At the r²SCAN level, Ag2Ga2Sn [P4/mbm] shows a number of 4d electrons per silver atom in filled states of 9.7, a silver 4d band centre (filled states only, Fermi level at zero) of -5.35 eV, a number of 4s electrons per gallium atom in filled states of 1.5, a gallium 4s band centre (filled states only, Fermi level at zero) of -5.63 eV, a number of 4p electrons per gallium atom in filled states of 2.1 and a gallium 4p band centre (filled states only, Fermi level at zero) of -3.84 eV.